First-principles data

| Compound | Space group | Case | Functional | Remark | Result | experimental value |
|---|---|---|---|---|---|---|
| Ta₂WMo | No. 216 | - | r²SCAN | - | lowest optical phonon frequency at Γ (imaginary shown as negative) 160.2 cm-1; orientation-averaged linear thermal expansion coefficient αL(300 K) 5.520 ×10⁻⁶ K⁻¹; average Grüneisen parameter at 300 K 1.720; constant-pressure heat capacity at 300 K 97.60 J/(mol K); 298.15 K entropy 135.60 J/(mol K) | - |
| YIrP | No. 194 | - | r²SCAN | - | energy above the ground-state hull 41 meV/atom; atomisation energy per atom 6.20 eV per atom; electronic density of states at the Fermi level N(EF) 0.57 per eV per atom; bare electronic specific heat coefficient γ 3.99 mJ/(mol K²); D_calc 9.15 g/cm^3; spin-orbit-corrected formation energy per atom -1.312 eV per atom | - |
| Zr₂CrZn | No. 123 | - | PBEsol+DMFT | - | electronic specific heat coefficient 14.016 mJ/(mol K²) | - |
| Na₈TiAs₄ | No. 227 | - | r²SCAN | - | molar heat capacity at constant volume at 50 K 107 J/(mol K); molar heat capacity at constant volume at 100 K 222 J/(mol K); molar heat capacity at constant volume at 200 K 291 J/(mol K); molar heat capacity at constant volume at 298 K 308 J/(mol K); molar heat capacity at constant volume at 600 K 320 J/(mol K); molar heat capacity at constant volume at 1000 K 322 J/(mol K) | - |
| UNi₂Al₃ | No. 191 | - | r²SCAN | - | energy above the ground-state hull 4 meV/atom; atomisation energy per atom 4.79 eV per atom; electronic density of states at the Fermi level N(EF) 0.46 per eV per atom; bare electronic specific heat coefficient γ 6.42 mJ/(mol K²); D_calc 7.71 g/cm^3; spin-orbit-corrected formation energy per atom -0.537 eV per atom | Sommerfeld coefficient 120 mJ/(mol K²) (magnetically ordered state) |
| CoBe₃ | No. 139 | - | r²SCAN | - | energy above the ground-state hull 0.0 meV/atom; atomisation energy per atom 4.25 eV per atom; electronic density of states at the Fermi level N(EF) 0.10 per eV per atom; bare electronic specific heat coefficient γ 0.88 mJ/(mol K²); D_calc 4.29 g/cm^3 | - |
| CuAu₂Al₂ | No. 59 | - | r²SCAN | - | energy above the ground-state hull 48 meV/atom; atomisation energy per atom 3.88 eV per atom; electronic density of states at the Fermi level N(EF) 0.31 per eV per atom; bare electronic specific heat coefficient γ 3.65 mJ/(mol K²); D_calc 10.15 g/cm^3; spin-orbit-corrected formation energy per atom -0.326 eV per atom | - |
| VSe₂ | No. 62 | lattice fixed to that of HfSe₂ | PBEsol+DMFT | - | electronic specific heat coefficient 30.36 mJ/(mol K²) | - |
| FeSn4 | P4/mmm | - | r²SCAN | - | energy above the ground-state hull 136 meV/atom; atomisation energy per atom 3.41 eV per atom; electronic density of states at the Fermi level N(EF) 0.35 per eV per atom; bare electronic specific heat coefficient γ 4.15 mJ/(mol K²); D_calc 7.29 g/cm^3; spin-orbit-corrected formation energy per atom 0.138 eV per atom | - |
| CuAu8Si2 | Immm | - | r²SCAN | - | energy above the ground-state hull 109 meV/atom; atomisation energy per atom 3.61 eV per atom; electronic density of states at the Fermi level N(EF) 0.30 per eV per atom; bare electronic specific heat coefficient γ 7.7 mJ/(mol K²); D_calc 14.65 g/cm^3; spin-orbit-corrected formation energy per atom 0.073 eV per atom | - |
| Mg₁₂In₃Ga | No. 123 | - | r²SCAN | - | energy above the ground-state hull 12 meV/atom; atomisation energy per atom 2.01 eV per atom; electronic density of states at the Fermi level N(EF) 0.38 per eV per atom; bare electronic specific heat coefficient γ 14.2 mJ/(mol K²); D_calc 3.38 g/cm^3 | - |
| amorphous 60TiO₂·25Lu₂O₃·15ZrO₂ | - | - | r2SCAN+rVV10 | a learned potential made the glass | S_vib(300 K) 2.36 k_B per atom; energy of zero-point motion 68.5 meV/atom | - |
| TaNb₂VN₄(112̄0) slab | No. 187 | film thickness 5.8 Å | PBEsol+DMFT | - | electronic specific heat coefficient 19.352 mJ/(mol K²) | - |
| Li₂Ac₃OsO₉ | No. 164 | - | r²SCAN | - | energy above the ground-state hull 47 meV/atom; atomisation energy per atom 5.77 eV per atom; electronic density of states at the Fermi level N(EF) 0.29 per eV per atom; bare electronic specific heat coefficient γ 10.2 mJ/(mol K²); D_calc 9.06 g/cm^3; spin-orbit-corrected formation energy per atom -2.608 eV per atom | - |
| YP5 | P21/m | - | first-order quasi-harmonic phonons in HSE06 (with r2SCAN's k-mesh correction) | - | HSE06 direction-averaged linear CTE at 300 K 5.8 ×10⁻⁶ K⁻¹; HSE06 average coefficient of linear thermal expansion between 300 and 1000 K 6.5 ×10⁻⁶ K⁻¹; average Grüneisen parameter at 300 K (HSE06) 0.68; isochoric temperature derivative of pressure at 300 K from the HSE06 hybrid functional 1.17 MPa/K; HSE06 bulk modulus (Reuss average) at 300 K 66.5 GPa; HSE06 isobaric heat capacity at 300 K 126.0 J/(mol K) | - |
| Hf₅CuSn₃ | No. 193 | - | r²SCAN | - | energy above the ground-state hull 0.0 meV/atom; atomisation energy per atom 5.47 eV per atom; electronic density of states at the Fermi level N(EF) 0.76 per eV per atom; bare electronic specific heat coefficient γ 16.02 mJ/(mol K²); D_calc 11.89 g/cm^3; spin-orbit-corrected formation energy per atom -0.423 eV per atom | - |
| Ba₈SrMg₂ | No. 12 | - | r²SCAN | - | energy above the ground-state hull 48 meV/atom; atomisation energy per atom 1.95 eV per atom; electronic density of states at the Fermi level N(EF) 1.03 per eV per atom; bare electronic specific heat coefficient γ 26.6 mJ/(mol K²); D_calc 3.33 g/cm^3 | - |
| Na₄CuO₃ | No. 9 | - | r2SCAN+U, quasi-harmonic to first order, at constant pressure, with the electrons' part, if any | - | heat capacity at constant pressure at 300 K (r2SCAN+U) 175.2 J/(mol K) | - |
| Be₂GeO₄ | No. 62 | - | r2SCAN, quasi-harmonic to first order, at constant pressure, with the electrons' part, if any | - | r2SCAN isobaric heat capacity at 300 K 105.7 J/(mol K) | - |
| YNiRuGa₂ | No. 119 | - | r²SCAN | - | energy above the ground-state hull 23 meV/atom; atomisation energy per atom 4.70 eV per atom; electronic density of states at the Fermi level N(EF) 0.52 per eV per atom; bare electronic specific heat coefficient γ 6.15 mJ/(mol K²); D_calc 7.60 g/cm^3 | - |
| Ca₂Mg₃Au₉ | No. 21 | - | r²SCAN | - | energy above the ground-state hull 0.0 meV/atom; atomisation energy per atom 3.49 eV per atom; electronic density of states at the Fermi level N(EF) 0.25 per eV per atom; bare electronic specific heat coefficient γ 8.1 mJ/(mol K²); D_calc 11.74 g/cm^3; spin-orbit-corrected formation energy per atom -0.633 eV per atom | - |
| Pd₆AuSn | No. 12 | - | r²SCAN | - | energy above the ground-state hull 0.0 meV/atom; atomisation energy per atom 4.21 eV per atom; electronic density of states at the Fermi level N(EF) 0.58 per eV per atom; bare electronic specific heat coefficient γ 10.88 mJ/(mol K²); D_calc 12.58 g/cm^3; spin-orbit-corrected formation energy per atom -0.299 eV per atom | - |
| Ca₃Si₅ | No. 189 | - | r²SCAN | - | energy above the ground-state hull 43 meV/atom; atomisation energy per atom 4.13 eV per atom; electronic density of states at the Fermi level N(EF) 0.36 per eV per atom; bare electronic specific heat coefficient γ 6.80 mJ/(mol K²); D_calc 2.42 g/cm^3 | - |
| In₂SnS | No. 122 | - | PBEsol | - | lowest optical phonon frequency at Γ (imaginary shown as negative) 36.41 cm-1; orientation-averaged linear thermal expansion coefficient αL(300 K) 5.743 ×10⁻⁶ K⁻¹; average Grüneisen parameter at 300 K 0.562; constant-pressure heat capacity at 300 K 95.88 J/(mol K); 298.15 K entropy 169.56 J/(mol K) | - |
| YSc₂GaO | No. 123 | - | r²SCAN | - | energy above the ground-state hull 88 meV/atom; atomisation energy per atom 5.15 eV per atom; electronic density of states at the Fermi level N(EF) 0.67 per eV per atom; bare electronic specific heat coefficient γ 7.90 mJ/(mol K²); D_calc 4.93 g/cm^3 | - |
| Ti₃Al | No. 223 | - | r²SCAN | - | energy above the ground-state hull 66 meV/atom; atomisation energy per atom 4.64 eV per atom; electronic density of states at the Fermi level N(EF) 0.88 per eV per atom; bare electronic specific heat coefficient γ 8.28 mJ/(mol K²); D_calc 4.21 g/cm^3 | Ti3Al (P63/mmc): density 4.2 g/cm³ |
| pyrochlore Ca₂Ru₂O₇ | - | - | r²SCAN | - | 50 K vibrational entropy 9 J/(mol K); 100 K vibrational entropy 45 J/(mol K); 200 K vibrational entropy 133 J/(mol K); 298 K vibrational entropy 210 J/(mol K); 600 K vibrational entropy 376 J/(mol K); 1000 K vibrational entropy 510 J/(mol K) | - |
| Ba₄Sn₂F | No. 139 | - | r²SCAN | - | energy above the ground-state hull 83 meV/atom; atomisation energy per atom 3.65 eV per atom; electronic density of states at the Fermi level N(EF) 0.56 per eV per atom; bare electronic specific heat coefficient γ 9.24 mJ/(mol K²); D_calc 4.95 g/cm^3; spin-orbit-corrected formation energy per atom -1.433 eV per atom | - |
| HfSi2 | - | (0001) film, about 11 Å thick, with Nb for the outermost Hf | PBEsol+DMFT | - | electronic specific heat coefficient 5.586 mJ/(mol K²) | - |
| NbCuGe | No. 62 | - | r²SCAN | - | energy above the ground-state hull 15 meV/atom; atomisation energy per atom 5.06 eV per atom; electronic density of states at the Fermi level N(EF) 0.10 per eV per atom; bare electronic specific heat coefficient γ 0.66 mJ/(mol K²); D_calc 8.61 g/cm^3 | - |
| RhZrTe₄ | No. 31 | - | PET-MAD, harmonic, on a structure that the potential relaxed and DFT didn't | - | upper-to-lower edge frequency ratio of the lowest phonon band gap (machine-learning potential, 1 if no gap) 1.05; ZPE (MLIP) 23.2 meV/atom; vibrational entropy at 298 K from a machine-learning potential 244.2 J/(mol K) | - |
| V₄Se₃S₅ | No. 8 | - | PBEsol+DMFT | - | electronic specific heat coefficient 37.02 mJ/(mol K²) | - |